Calculated properties

crystal  space group  method  mean distance from the Ni site to its 12 nearest neighbours [Å]
Ag2 Co3 Ni1  C2/m, #12  DFT (PBEsol)  2.672